Simulation summary

| formula | space group | theory | theoretical direct QP gap (G₀W₀+SOC) [eV] | theoretical direct QP gap minus fundamental QP gap (G_0W_0, SOC included) [eV] |
|---|---|---|---|---|
| Ga7As3O18 | P21/c | G0W0 from r2SCAN (with r2SCAN's spin-orbit coupling added) | 4.60 | 0.08 |